Simulation summary

When Li₃Zn [P6̄m2] is calculated with PBEsol, the unit cell volume is 67.31 Å³ and the number of formula units Z is 1.
When Au₄Be₃ [P4/mmm] is calculated with r2SCAN, the unit cell volume (Z = 2) is 188.3 Å³.
We ran HSE06 on KInCl₂ [R3̄m] and found that its unit cell volume (hexagonal axes) is 504.7 Å³ and its number of formula units Z is 3.
When Cd₃ZnS₄ [P4̄3m] is calculated with r2SCANh, the unit cell volume is 190.1 Å³, the number of formula units Z is 1 and the volume per atom is 23.76 Å³.
When NaAsS₂ [Fdd2] is calculated with PBEsol, the unit cell volume (Z = 8) is 673.6 Å³.
When TiTa₄VW₄ [R3̄m] is calculated with r2SCAN, the unit cell volume (hexagonal axes) is 494.4 Å³, the number of atoms in the cell is 30 and the volume per atom is 16.48 Å³.
When Ba₁₅CrHf₁₆O₄₈ [I4mm] is calculated with r2SCAN0, the unit cell volume (Z = 2) is 2310 Å³.
We ran PET-MAD-S 1.6 (machine-learned potential) on CdP₂ [I4₁22] and found that its unit cell volume (Z = 4) is 271.2 Å³.
When LaP₃O₉ [C222₁] is calculated with r2SCAN0, the unit cell volume is 721.2 Å³, the number of formula units Z is 4 and the volume per atom is 13.87 Å³.
We ran r2SCAN on BiPdSe [P2₁3] and found that its unit cell volume (Z = 4) is 274.3 Å³.
We ran r2SCAN on FeSi-type RuSi and found that its unit cell volume (Z = 4) is 104.1 Å³ and its volume per atom is 13.02 Å³.
When In₃AlNAs₃ [Cm] is calculated with HSE06, the unit cell volume (16 atoms) is 371.3 Å³.
We ran r2SCAN0 on BeAg₂HfS₄ [I4̄2m] and found that its unit cell volume (16 atoms) is 338.6 Å³ and its volume per atom is 21.16 Å³.
We ran r2SCAN+rVV10 on Sc₅Te₈ [C2/m] and found that its unit cell volume is 783.1 Å³, its number of formula units Z is 2 and its volume per atom is 30.12 Å³.
We ran r2SCAN on ZrTaGa₂ [Pnma] and found that its unit cell volume is 284.2 Å³, its number of atoms in the cell is 16 and its volume per atom is 17.76 Å³.
We ran PBE on IrCuAl [Fmmm] and found that its unit cell volume is 340.7 Å³ and its number of atoms in the cell is 24.
We ran MEAM (force field) on Fe₃Co₄Ni₅ [P2/m] and found that its unit cell volume is 135.2 Å³ and its number of atoms in the cell is 12.
We ran HSE06 on In₂(CN₂)₃ [R3̄c] and found that its unit cell volume (hexagonal axes, 66 atoms) is 934.6 Å³.
We ran r2SCAN+D3(BJ) on Hf2PtS4Te2 [P3m1] and found that its unit cell volume (Z = 1) is 213.6 Å³.
When In12Sb3PO28 [C2/m] is calculated with HSE06, the unit cell volume (88 atoms) is 1033 Å³.
When LaCu₆As₂ [P4/mmm] is calculated with PBEsol, the unit cell volume is 136.8 Å³ and the number of formula units Z is 1.
When Al2GeSe2 [P-3m1] is calculated with HSE06+D3, the unit cell volume (10 atoms) is 236.4 Å³.
When Li₂CaOs₂O₇ [I4/mmm] is calculated with r2SCAN, the unit cell volume is 264.0 Å³, the number of formula units Z is 2 and the volume per atom is 11.00 Å³.
We ran PET-OMAD-S (machine-learned potential) on Na4IF3 [Pm-3m] and found that its unit cell volume is 159.7 Å³ and its number of atoms in the cell is 8.
When V3C [Pmmn] is calculated with PBEsol, the unit cell volume (8 atoms) is 90.98 Å³ and the volume per atom is 11.37 Å³.
When TaPt₂ [Cmcm] is calculated with r2SCAN, the unit cell volume is 193.9 Å³ and the number of formula units Z is 4.
When Mn₂IrNi₃Ga₂ [P4̄m2] is calculated with BEEF-vdW, the unit cell volume is 103.3 Å³ and the number of atoms in the cell is 8.
We ran SevenNet-l3i5+D3(BJ) (machine-learned potential) on Pb₂ScSbO₆ [Amm2] and found that its unit cell volume is 272.2 Å³ and its number of formula units Z is 2.
When Li2ReCl6 [P-31m] is calculated with r2SCAN, the unit cell volume (Z = 1) is 185.2 Å³ and the volume per atom is 20.58 Å³.
We ran PBE on InAl₅N₆ [R32] and found that its unit cell volume (hexagonal axes) is 391.5 Å³ and its number of atoms in the cell is 36.
When Ag₂ZnSn [I4̄m2] is calculated with SOGGA11, the unit cell volume is 158.5 Å³ and the number of atoms in the cell is 8.
We ran LDA on ZrSnSe₄ [P3̄m1] and found that its unit cell volume is 143.6 Å³, its number of atoms in the cell is 6 and its volume per atom is 23.93 Å³.